Computed values

r²SCAN+rVV10 predicts that YInTe3 (No. 160) has an energy of the next band above the CBM at the same k-point, relative to the CBM of 1.29 eV, a minimum energy spacing between the highest and second-highest valence bands near the band edge of 0.09 eV, an effective hole mass m_h* along the direction of smallest mass of 0.23 mₑ, a hole effective mass in the heaviest direction of 1.21 mₑ, an energy separation between the VBM and the opposite-spin valence band edge of 0.00 eV and a splitting between the top two valence bands at the VBM of 0.26 eV.